Computed values

Crystal; Symmetry; Case; observed; Method; Remark; Result
Pb2MgTeO6; R-3; -; -; DFT (r2SCAN); -; "high-frequency dielectric constant 5.07; frequency of the lowest-lying optical mode -28 cm^-1; maximum zone-center phonon frequency with LO-TO splitting 746 cm^-1"
Cs2RbMnCl6; #87; -; -; r²SCAN+rVV10; -; atomic volume 31.5 Å³/atom
beta-MgMoO4; #12; -; formation enthalpy -1400.4 kJ/mol (monoclinic, 298 K); DFT (r2SCAN); -; formation energy from the elements -2.49 eV per atom
rock-salt MgSe; #225; -; MgSe (zincblende, F-43m): band gap 4.0 eV; HSE06@PBE; -; calculated direct gap E_g,dir 3.604 eV
K12Fe24O41; #8; -; -; r²SCAN+U; -; atomic volume 12.7 Å³/atom
Ti3MoAl8; #38; -; -; DFT (LDA); -; electronic density of states near the Fermi level (within about 0.4 eV) 0.562 states/eV per atom
K4AgPbBi2; #6; -; -; r²SCAN+rVV10; -; atomic volume 36.6 Å³/atom
MnIr3Si2; #11; -; -; DFT (r2SCAN); -; atomic volume 13.8 Å³/atom
NaCuPd2O4; #131; double counting: following, kelvin: 600; -; PBEsol+DMFT at 600 K; -; smaller of the magnetic-ion shares of the valence and conduction band edge states in DMFT, taken as 0 when no gap exists or a wide band sets it 0.0 %
CuI, doped with 10^18 cm⁻³ Na, grown at 250 °C with anion share 0.7; -; -; -; VASP (PBEsol with hybrid band edges); -; "log₁₀ of the valence-band hole concentration in cm⁻³ 18.75; acceptor ionization energy 0.150 eV; log10(compensating charge concentration [cm^-3]) 17.16; log₁₀ of the solubility C_sol in cm⁻³ 16.31; dopant supersaturation 0.175 eV"
Li3NbS4; #215; -; -; DFT (r2SCAN); -; atomic volume 27.9 Å³/atom
YAg2Sn; Fm-3m; on the lattice of YPd2Sn; -; optB88-vdW; doubtful; average v_F 8.280 10⁵ m/s
ThMnCoGe2; #129; -; -; DFT (r2SCAN); -; formation energy from the elements -0.57 eV per atom
NbMo3; #123; -; -; DFT (r2SCAN); -; atomic volume 16.1 Å³/atom
Ti2AlN; P63/mmc; -; -; BLYP; -; atomic volume 13.8 Å³/atom
ZrMoGe2; #166; lattice fixed to that of ZrTaGe2; -; DFT (r2SCAN); -; "electronic density of states near the Fermi level (within about 0.2 eV) 0.628 states/eV per atom; average v_F 3.097 10⁵ m/s"
LiNpO4; R-3m; -; -; hybrid DFT (HSE06); -; calculated minimum vertical gap between the valence and conduction bands 2.99 eV
Mn3PtGe; #198; -; -; DFT (r2SCAN); -; calculated band-gap energy 0.00 eV
Bi4SeS5; #11; -; -; PET-OMat-S (machine-learned potential); -; atomic volume 27.0 Å³/atom
ThCo2Si2; #139; -; -; r²SCAN+rVV10; -; "calculated density 8.69 g cm⁻³; signed distance to the hull of all other phases (positive above) -106 meV per atom; E_coh per atom 5.94 eV per atom; DOS at E_F 0.52 per eV per atom"
GdBiSc2O6; #11; -; -; DFT (r2SCAN); -; atomic volume 12.8 Å³/atom
Na3Mg2NbO6; #12; -; -; DFT (r2SCAN); -; "calculated density 3.89 g cm⁻³; E_coh per atom 5.11 eV per atom"
4H-Ag (0001) surface; -; 12.1 Å slab; Ag (Fm-3m): mean surface energy 1.14 J/m² (crystal-vapour); DFT-PBE; -; surface formation energy 0.71 J m-2
rutile SnO2; P42/mnm; -; highest zone-centre phonon 777 cm⁻¹ (rutile, single crystal, B2g mode); DFT-PBEsol; without LO-TO splitting; top zone-centre optical mode 734 cm^-1
Al2SeS; -; sheet, parallel bilayer, Se-on-S stacking; -; PET-OMAD-S+D3(BJ) (machine-learned potential); -; adhesion energy between the two layers 0.303 J m-2
KTlCl4; #88; -; -; DFT (r2SCAN); -; "calculated density 3.47 g cm⁻³; signed distance to the hull of all other phases (positive above) -18 meV per atom; E_coh per atom 2.73 eV per atom"
In2Al4N5Sb; #156; -2% equibiaxial strain in (0001); -; DFT (LDA); -; "electronic density of states near the Fermi level (within about 0.4 eV) 0.112 states/eV per atom; E_strain 12.11 meV per atom; average of the two in-plane principal stresses (tension taken as positive) -7.207 GPa"
antifluorite K2Te; -; 1.5 GPa; -; GW (G0W0 from PBE); -; calculated direct gap E_g,dir 4.035 eV
HfCuSiSb; P4/nmm; -; -; DFT (r2SCAN); -; "calculated density 9.01 g cm⁻³; E_coh per atom 4.70 eV per atom; DOS at E_F 0.21 per eV per atom"
PbZr(BO3)2; #155; -; -; DFT (r2SCAN); -; atomic volume 12.5 Å³/atom
K3Cu4F13; #139; -; -; DFT (r2SCAN); -; "largest atomic magnetic moment 1.01 μB; μ_0M 0.00 T; magnitude of the spin polarisation P at the Fermi energy 0.0 %; energy gain of the FM state over the most stable alternative spin configuration -31 meV per magnetic atom"
RbB2F7; #7; -; -; r²SCAN+rVV10; -; atomic volume 14.0 Å³/atom